DFT-r2SCAN predicts that Ag$_{3}$AuCaIn$_{2}$Mg [No. 8] has an average DOS within approximately ±0.4 eV of the Fermi level of 0.316 states/eV per atom and an energy of mixing ΔE$_{mix}$ (reference states: CaMgAu$_{4}$In$_{2}$ and CaMgAg$_{4}$In$_{2}$, both in space group R$\bar{3}$m) of 2.550 meV atom⁻¹.
DFT-r2SCAN predicts that ordered Hf$_{0.375}$Zr$_{0.375}$Ti$_{0.25}$N [No. 8] has an average DOS within approximately ±0.4 eV of the Fermi level of 0.360 states/eV per atom.
DFT-r2SCAN gives HfW3Mo4N8 [Pm] an average DOS within approximately ±0.4 eV of the Fermi level of 0.352 states/eV per atom.
DFT-r2SCAN gives Al$_{5}$Ni$_{6}$Si [No. 65] an average DOS within approximately ±0.4 eV of the Fermi level of 0.376 states/eV per atom.
DFT (LDA) predicts that MoNb$_{2}$S$_{8}$Ta [No. 187] has an average DOS within approximately ±0.4 eV of the Fermi level of 0.538 states/eV per atom.
vdW-DF2 predicts that C$_{2}$Nb$_{2}$Ta [No. 166] has an average DOS within approximately ±0.4 eV of the Fermi level of 0.413 states/eV per atom.
DFT-r2SCAN gives a neutral iridium-on-calcium antisite defect in Ca$_{2}$Ga$_{4}$Ir$_{3}$Zn [No. 115] (30-atom cell) an average DOS within approximately ±0.4 eV of the Fermi level of 0.430 states/eV per atom.
WC gives Ir$_{3}$RuSr$_{8}$ [No. 221] an average DOS within approximately ±0.4 eV of the Fermi level of 0.763 states/eV per atom.
MS1 gives Cl$_{6}$IrLi$_{2}$ [No. 148] an average DOS within approximately ±0.4 eV of the Fermi level of 0.542 states/eV per atom, a spin polarisation in the vicinity of the Fermi level of -44.37 % and a largest local magnetic moment (spin contribution) of 0.611 Bohr magnetons.
DFT-r2SCAN predicts that a neutral Zn-on-Ir antisite in Sc4IrNi2Zn [R-3m] (32-atom cell) has an average DOS within approximately ±0.4 eV of the Fermi level of 0.625 states/eV per atom.
rVV10 gives WHf3Se8 [P-6m2] (on the lattice of WHf3S8) an average DOS within approximately ±0.4 eV of the Fermi level of 0.269 states/eV per atom.
DFT (LDA) predicts that a neutral missing calcium atom in CaCdPd [No. 62] (24-atom cell) has an average DOS within approximately ±0.4 eV of the Fermi level of 0.398 states/eV per atom.